Calculated properties

Pd(111) in contact with ilmenite-type ZnTiO$_{3}$(0001) by r²SCAN+rVV10 => interfacial spacing d 1.99 Å
Cu$_{2}$MgSiS$_{4}$ (I$\bar{4}$2m) by r2SCAN => longitudinal e$_{max}$ 0.26 C/m², maximum longitudinal piezoelectric coefficient d$_{33}$* 2.9 pC/N, max. shear d coefficient 7.1 pC/N, abs(d$_{h}$) 0.0 pC/N, maximum g$_{33}$ over all directions 39.9 mV m/N, largest squared thickness coupling factor 0.7 %
titanium pyroarsenate (TiAs$_{2}$O$_{7}$) (C2/c), electrons in the conduction band by r²SCAN + spin-orbit coupling => largest ratio of power factor to scattering time at 300 K 11 ×10¹⁰ W/(m K² s), largest ratio of power factor to scattering time at 600 K 20 ×10¹⁰ W/(m K² s), largest ratio of power factor to scattering time at 900 K 22 ×10¹⁰ W/(m K² s)
Cu$_{2}$Al$_{2}$TeS$_{3}$ (C2), S monovacancy (VS), site 4c at 0.25 0.28 0.74, in the growth that favours it most by r²SCAN with HSE06 band edges (remark: further charges may be stable) => defect formation energy at mid-gap 2.03 eV
Gd$_{5}$Po$_{2}$O$_{10}$Cl$_{3}$ (C2/m) by r2SCAN => magnitude of the spin contribution to the gadolinium magnetic moment in the presence of SOC 6.81 μ_B
Sc$_{4}$BiSe$_{2}$ (Cmcm) by r2SCAN => bulk modulus 78 GPa
Al(111) deposited on RbSmO$_{2}$(10$\bar{1}$4), fit 4 by r²SCAN+rVV10 with HSE06 band edges (remark: this method failed a lab check: a barrier's change between two metals on one substrate; 4f levels left out) => Schottky barrier to the conduction band 1.35 eV, Schottky barrier to the valence band 3.54 eV
La$_{4}$RhGa$_{12}$ (Im$\bar{3}$m) by r2SCAN => real permittivity ε′ at 633 nm -5.3, imaginary part of the dielectric function at 633 nm 31
AgAlSiS4 (I-4), +1% biaxial strain in the (001) plane, other dimensions held by PBEsol => minimum optical phonon frequency ω$_{min}$ at the Γ point (imaginary modes negative) 64.51 cm^-1, average high-frequency dielectric constant 5.651, n$_{∞}$ (orientational average) 2.377, optical anisotropy Δn (n$_{e}$ − n$_{o}$) -0.005
CdZnTe$_{2}$(112) [zincblende (110)] deposited on Sr$_{2}$In$_{2}$O$_{5}$(100) by r²SCAN+rVV10 with HSE06 band edges => band offset VBM(CdZnTe$_{2}$) − VBM(Sr$_{2}$In$_{2}$O$_{5}$) 1.16 eV, band offset CBM(CdZnTe$_{2}$) − CBM(Sr$_{2}$In$_{2}$O$_{5}$) 0.40 eV
Ni$_{3}$Fe$_{4}$(PO$_{4}$)$_{6}$ (P$\bar{1}$) by r²SCAN+U => bulk modulus 119 GPa
Mn$_{2}$TeI$_{8}$ (C2/m) by r²SCAN+U+rVV10 => E above hull 83 meV atom⁻¹, density ρ 4.67 g cm⁻³, formation energy per atom including spin-orbit coupling -0.425 eV per atom
(H3O)Nd(SO4)2 (P21/c) by r²SCAN+rVV10 => m$_{e}$* along b 2.8 m₀, effective mass of electrons at an angle of 8° to the normal of the ab plane 5.4 m₀, effective mass m$_{n}$* for electrons 8° away from the a axis 18 m₀
Rb$_{3}$ZnH$_{5}$ (I4/mcm) by r2SCAN => net spin moment 0.00 μB/atom
La$_{4}$Si$_{2}$O$_{7}$S$_{3}$ (I4$_{1}$/amd) by r2SCAN => Si–O nearest-neighbor distance 1.63 Å, La–O nearest-neighbor distance 2.44 Å, La–S nearest-neighbor distance 2.92 Å
SrRhPtSn$_{2}$ (P4/nmm) by r2SCAN => elastic constant C$_{11}$ 144 GPa, elastic constant C$_{12}$ 66.1 GPa, elastic constant C$_{13}$ 83.3 GPa, elastic constant C$_{33}$ 145 GPa, elastic constant C$_{44}$ 37.9 GPa, elastic constant C$_{66}$ 41.7 GPa
CoPtNi6 (P-6m2), neutral Co-on-Ni antisite (site 1 of 2), 24-atom cell by PBEsol => mean density of states in a window of roughly ±0.4 eV centred on E$_{F}$ 1.433 states/eV per atom, spin polarization ratio near the Fermi energy -66.62 %, net spin magnetisation per cell 19.38 μ_B, largest atomic spin magnetic moment 1.891 μ_B
CaPt$_{2}$Zn$_{3}$ (P6/mmm) by r2SCAN => C$_{abs}$/V of a small sphere in water (400–700 nm) 32 μm²/μm³, C$_{abs}$/V of a small sphere in water (700–1350 nm) 4.1 μm²/μm³
CsCu$_{2}$H$_{3}$ (Cmcm) by HSE06 => computed smallest direct gap 2.64 eV, computed electronic band gap E$_{g}$ with SOC included 2.63 eV
Ga$_{2}$AlBSb$_{4}$ (P$\bar{4}$2m) by PET-OMat-S (machine-learned potential) => enthalpy of formation 0.08 eV per atom
TiSbCO$_{5}$ (C2/m) by r²SCAN+U+rVV10 => density ρ 3.43 g cm⁻³, energy relative to competing phases 72 meV atom⁻¹
2H-WS2 (P63/mmc) by HSE06 + spin-orbit coupling => intrinsic a-axis conductivity normalised by the relaxation time τ at 900 K 0.00095 ×10¹⁸ per Ω m s, c-axis electrical conductivity per relaxation time σ/τ of the undoped material at 900 K 0.00069 ×10¹⁸ per Ω m s
Y$_{4}$PTe$_{2}$Se (P2/m) by r²SCAN+rVV10 => elastic constant C$_{44}$ 62.4 GPa, elastic constant C$_{55}$ 60.4 GPa, elastic constant C$_{66}$ 48.9 GPa, elastic constant C$_{15}$ -22.8 GPa, elastic constant C$_{25}$ 23.2 GPa, elastic constant C$_{35}$ -0.2 GPa
Y2O2Te (I4/mmm) by r2SCAN => mean atomic volume 19.2 A^3/atom